Calculations on a neutral V(Mn) center in beta-MnB (Mn-rich) with r²SCAN yield an unrelaxed defect formation energy of 3.10 eV and a change in total magnetic moment of -2.8 Bohr magnetons. With r²SCAN, we obtain for the barium silver oxide BaAg2O2 (I41/amd) a static k value of 16.7. With HSE, we obtain for a F(O)-F(i) pair in monoclinic ZrO2 (P21/c) (remark: F_O–F_i(+2) can rearrange into a lower defect; F_O–F_i can rearrange into a lower defect; F_i(+1) can rearrange into a lower defect; F_i can rearrange into a lower defect) a binding energy of the complex for Fermi level at the host's own trapped hole's level (positive if bound) of -0.04 eV. With r²SCAN, we obtain for a Nb(Ti) center in tantalum titanium carbide Ta3Ti2C5 (R-3m) (Nb doping level: 25%) an a of 3.134 Å, a unit cell dimension c of 38.28 Å, an average distance from the impurity site to the 6 nearest atoms of 2.233 Å and a lattice volume change on a per-atom basis of 0.976 %. Calculations on the magnesium manganese selenide MgMnSe2 (P-4m2) (+2% (001) biaxial strain, out-of-plane dimension fixed) with mTASK (remark: doubtful: the cells may be in different spin or electronic states, so their differences needn't come from the stated change) yield an average electron effective mass of 0.22 m₀. Calculations on LaPd2Bi2 intermetallic (P4/nmm) with r2SCAN+rVV10 yield a L* value of 77, a CIELAB a* of -4, a CIELAB b* of 6 and a chroma in the CIE L*a*b* colour space of 7. Calculations on a C(O)-Zn(Ga) pair in monoclinic Ga2O3 with HSE yield a metastable (4+/3+) defect level above the top of the valence band of 1.27 eV, a metastable (4+/3+) defect level below the bottom of the conduction band of 2.92 eV, a metastable (3+/2+) defect level above the top of the valence band of 3.42 eV, a metastable (3+/2+) defect level below the bottom of the conduction band of 0.76 eV, a metastable (2+/+) defect level above the top of the valence band of 2.84 eV and a metastable (2+/+) defect level below the bottom of the conduction band of 1.35 eV. Calculations on the 2D heterostructure WTeSe/MoSeS with r2SCAN+rVV10 with HSE06 band edges (remark: this method failed a lab check: barrier for holes) yield a VBM of MoSeS relative to WTeSe of -0.862 eV. Calculations on MgFeIn4 intermetallic (Pmma) with r²SCAN yield a magnetization M of 0.00 μ_B/atom. With r2SCAN+rVV10, we obtain for the 2D heterostructure BiOCl/MoTe2 an interlayer adhesion energy of 14.0 meV Å⁻², an interface spacing of 3.59 Å and an interface dipole Δ of -0.0170 eV. With r²SCAN, we obtain for TiW3 intermetallic (Fm-3m) a reflectance at a wavelength of 450 nm of 51 %, a reflectance at a wavelength of 550 nm of 54 %, a reflectance at a wavelength of 633 nm of 53 % and a reflectance at a wavelength of 650 nm of 54 %. Calculations on thortveitite-type Mn2As2O7 with r2SCAN+U yield a bulk modulus of 112 GPa. With r2SCAN+rVV10, we obtain for C17H12Mn2O5 (Pmn21) a cell volume per atom of 9.9 A^3/atom. Calculations on Pr(HCO2)3 (R3m) with r²SCAN yield a k²_max (thickness-shear mode) of 4.5 %, a largest effective e31 of a substrate-clamped film of 0.39 C m⁻² and a maximum energy harvesting figure of merit of 2.3 GPa. With r2SCANh, we obtain for PdIn7V7O28(SO4) (P1) a formation enthalpy of -2.12 eV atom⁻¹. Calculations on ScHfZr4 intermetallic (Immm) with r²SCAN yield a 400–700 nm absorption cross section per volume of a sphere in water in the small-particle limit of 9.9 μm²/μm³ and a 700–1350 nm absorption cross section per volume of a sphere in water in the small-particle limit of 5.2 μm²/μm³.